| formula | symmetry | functional | result |
|---|---|---|---|
| Rh9Ti2V | P4/mmm, tetragonal | r2SCAN | C11 401 GPa; C12 192 GPa; C13 190 GPa; C33 400 GPa; C44 190 GPa; C66 193 GPa |
| CaLaNi2 | Amm2, orthorhombic | r2SCAN | C44 23.7 GPa; C55 27.0 GPa; C66 19.1 GPa |
| Au6CrPd2 | C2/m, monoclinic | r2SCAN | C11 183 GPa; C12 142 GPa; C13 134 GPa; C22 183 GPa; C23 139 GPa; C33 188 GPa |
| CdCu2S2Se2Si | C2, monoclinic | r2SCAN | C44 39.7 GPa; C55 24.8 GPa; C66 39.9 GPa; C15 -12.6 GPa; C25 -1.1 GPa; C35 6.9 GPa |
| O22Pr4Si4V5 | P-1, triclinic | r²SCAN+U | C45 -0.1 GPa; C46 -3.1 GPa; C56 1.9 GPa |
| Ba4AuO | P21/m | r2SCAN | C46 3.1 GPa |
| Y2CuTe | Cmcm | r²SCAN+rVV10 | C11 104 GPa; C12 43.1 GPa; C13 61.0 GPa; C22 107 GPa; C23 46.7 GPa; C33 106 GPa |
| AlGe3Sr2Zn4 | P-4m2, tetragonal | r2SCAN | C11 107 GPa; C13 36.4 GPa; C33 131 GPa; C44 34.3 GPa; C66 40.1 GPa |
| C11H14O3S2 | P21, monoclinic | r²SCAN+rVV10 | C11 15.6 GPa; C12 9.5 GPa; C13 9.4 GPa; C22 19.0 GPa; C23 9.4 GPa; C33 14.6 GPa |
| Co3Ni2 | R-3m, rhombohedral | r2SCAN | C11 413 GPa; C12 155 GPa; C13 114 GPa; C33 423 GPa; C44 85.8 GPa; C14 -42.6 GPa |
| CsGa7 | R-3m, rhombohedral | r2SCAN | C11 78.0 GPa; C12 44.0 GPa; C13 15.3 GPa; C33 91.8 GPa; C44 30.1 GPa; C14 -0.9 GPa |
| CrMn5O24P6 | P1, triclinic | r²SCAN+U | C11 215 GPa; C12 97.8 GPa; C13 107 GPa; C22 224 GPa; C23 84.1 GPa; C33 200 GPa |
| Al3Pd2Sr | P6/mmm, hexagonal | r2SCAN | C11 144 GPa; C12 65.2 GPa; C13 73.6 GPa; C33 175 GPa; C44 55.7 GPa |
| NbWZr | Imma, orthorhombic | r2SCAN | C11 281 GPa; C12 133 GPa; C13 149 GPa; C22 240 GPa; C23 146 GPa; C33 252 GPa |
| Zr3Al3C | Fd-3m | r2SCAN | C11 243 GPa; C12 80.2 GPa; C44 85.9 GPa |
| La6MgGa | I4/mmm | r2SCAN | C11 50.0 GPa; C12 13.3 GPa; C13 28.2 GPa; C33 39.7 GPa; C44 32.2 GPa; C66 18.3 GPa |
| MgZnHfO4 | Imma | r2SCAN | C11 232 GPa; C12 81.7 GPa; C13 117 GPa; C22 345 GPa; C23 117 GPa; C33 215 GPa |
| BiSi2Zr5 | I4/mcm, tetragonal | r2SCAN | C11 248 GPa; C12 60.9 GPa; C13 80.6 GPa; C33 165 GPa; C44 69.7 GPa; C66 76.8 GPa |
| Al5Fe6 | C2/m, monoclinic | r2SCAN | C44 84.8 GPa; C55 81.9 GPa; C66 80.1 GPa; C15 3.7 GPa; C25 1.4 GPa; C35 -10.3 GPa |
| Dy4CrGa12 | Im-3m | r2SCAN | C11 145 GPa; C12 48.9 GPa; C44 52.8 GPa |
| O6Pb2TiZr | Cm, monoclinic | r2SCAN | C11 146 GPa; C12 55.4 GPa; C13 99.0 GPa; C22 228 GPa; C23 95.9 GPa; C33 216 GPa |
| Ir3NiY2 | R-3m, rhombohedral | r2SCAN | C11 323 GPa; C12 149 GPa; C13 120 GPa; C33 309 GPa; C44 65.3 GPa; C14 11.8 GPa |
| NaPt3O4 | Pm-3n | r2SCAN | C11 327 GPa; C12 167 GPa; C44 68.0 GPa |
| Ba3SrCa2Te6 | C2/m | r²SCAN+rVV10 | C11 80.5 GPa; C12 12.8 GPa; C13 14.6 GPa; C22 61.7 GPa; C23 32.2 GPa; C33 60.7 GPa |